Within a learned potential, quasi-harmonic to first order, at constant pressure, on a structure that the potential relaxed and DFT didn't, Cs2La3SbTe4 in R-3m is found to have a heat capacity at constant pressure at 300 K by a learned potential of 249 J/(mol K).

Within PBEsol, HfScB4 in Pmmm is found to have a mean linear thermal expansion coefficient at 300 K of 5.074 10⁻⁶/K, a mean Grüneisen parameter at 300 K of 1.301, a heat capacity at constant pressure at 300 K of 96.42 J/(mol K) and an entropy at 298.15 K of 74.04 J/(mol K).